Calculated properties

Calculations on MoP (space group I41md, no. 109) with DFT (r2SCAN) yield a unit cell volume (8 atoms) of 115.7 Å³ and a volume per atom of 14.46 Å³. With PET-MAD-S 1.6 (machine-learned potential), we obtain for In3GaP4 (space group I-43m, no. 217) a volume of the conventional unit cell (16 atoms) of 314.9 Å³.